monoclinic ZrO$_2$, hydrogen-lanthanum pair (H$_{\mathrm{i}}$–La$_{\mathrm{Zr}}$) by r2SCAN => E(+/0) - E$_{VBM}$ -0.03 eV, E(0/2−) - E$_{VBM}$ 3.32 eV
Si, indium-germanium pair (In$_{\mathrm{Si}}$–Ge$_{\mathrm{Si}}$) by HSE06 (remark: Ge_Si–In_Si(+1) may not be converged; Ge_Si–In_Si(0) may not be converged; at or just beyond a band edge in HSE06) => E(+/0) - E$_{VBM}$ -0.04 eV, E$_{CBM}$ - E(+/0) 1.18 eV
AgHg$_2$AlS$_4$ (space group I$\bar{4}$2m), strontium-on-silver substitution (Sr$_{\mathrm{Ag}}$) by r2SCAN with HSE06 band edges => E(+/0) - E$_{VBM}$ 1.56 eV, E$_{CBM}$ - E(+/0) 0.01 eV
ZnInPS (space group R3m), lithium-on-zinc substitution (Li$_{\mathrm{Zn}}$) by HSE06 => E(0/−) - E$_{VBM}$ 0.05 eV, E$_{CBM}$ - E(0/−) 1.64 eV
ordered Mg$_{0.25}$Cd$_{0.75}$O (space group P$\bar{4}$3m), nitrogen-on-oxygen substitution (N$_{\mathrm{O}}$) by r2SCAN with HSE06 band edges => E(+/0) - E$_{VBM}$ 0.94 eV, E$_{CBM}$ - E(+/0) 0.89 eV
Au3ScO6 (space group P-1), O vacancy, site 2i at 0.32 0.65 0.67 by DD-RSH-CAM => E(0/−) - E$_{VBM}$ 2.45 eV, E$_{CBM}$ - E(0/−) 0.91 eV
Mg3Si6P8 (space group P4332), interstitial H by r2SCAN with HSE06 band edges => E(+/−) - E$_{VBM}$ 1.84 eV, E$_{CBM}$ - E(+/−) 0.85 eV
Bi$_4$In$_2$S$_9$ (space group P$\bar{3}$c1), sulfur on the indium site (S$_{\mathrm{In}}$) by r2SCAN+rVV10 with HSE06 band edges => E(+/−) - E$_{VBM}$ 0.45 eV, E$_{CBM}$ - E(+/−) 0.81 eV
SrSn2Cl6·5H2O (space group C2/c), erbium substitutional on tin by r2SCAN+rVV10 with HSE06 band edges (remark: 4f levels left out) => E(+/−) - E$_{VBM}$ 3.25 eV, E$_{CBM}$ - E(+/−) 1.58 eV
NbSbO4 (space group Pna21), Sn on Sb's site by DD-RSH-CAM => E(+/−) - E$_{VBM}$ 1.82 eV, E$_{CBM}$ - E(+/−) 2.48 eV
Mg2CdZnSe4 (space group I-42m), N on Se's site by DD-RSH-CAM => E(2+/+) - E$_{VBM}$ 0.33 eV, E$_{CBM}$ - E(2+/+) 3.13 eV, E(+/−) - E$_{VBM}$ 1.05 eV, E$_{CBM}$ - E(+/−) 2.41 eV
Mg$_5$CdO$_6$ (space group C2/m), oxygen vacancy defect (Vac$_{\mathrm{O}}$), site 8j at 0.24 0.18 0.24 by r2SCAN with HSE06 band edges (remark: further charges may be stable) => E(2+/+) - E$_{VBM}$ 2.23 eV, E$_{CBM}$ - E(2+/+) 2.33 eV, E(+/0) - E$_{VBM}$ 2.72 eV, E$_{CBM}$ - E(+/0) 1.84 eV
ZrGe$_2$O$_6$ (space group C2/c), fluorine-on-oxygen substitution (F$_{\mathrm{O}}$), site 8f at 0.13 0.49 0.95 by HSE06 (remark: further charges may be stable) => E(+/−) - E$_{VBM}$ 4.16 eV, E$_{CBM}$ - E(+/−) 1.89 eV
Hf$_3$SiO$_8$ (space group I$\bar{4}$2m), hafnium vacancy defect (Vac$_{\mathrm{Hf}}$), site 4d at 0 0.5 0.25 by HSE06 => E(+/0) - E$_{VBM}$ 1.33 eV, E$_{CBM}$ - E(+/0) 4.99 eV, E(0/−) - E$_{VBM}$ 1.78 eV, E$_{CBM}$ - E(0/−) 4.54 eV, E(−/4−) - E$_{VBM}$ 1.81 eV, E$_{CBM}$ - E(−/4−) 4.51 eV
Si$_2$ON$_2$ (space group Cmc2$_1$), interstitial oxygen (O$_{\mathrm{i}}$) by r2SCAN with HSE06 band edges (remark: further charges may be stable) => E(0/2−) - E$_{VBM}$ 2.98 eV, E$_{CBM}$ - E(0/2−) 3.63 eV
NaBa$_3$TaO$_6$ (space group R$\bar{3}$c), magnesium-on-sodium substitution (Mg$_{\mathrm{Na}}$) by r2SCAN with HSE06 band edges (remark: further charges may be stable) => E(+/0) - E$_{VBM}$ 4.57 eV, E$_{CBM}$ - E(+/0) 0.35 eV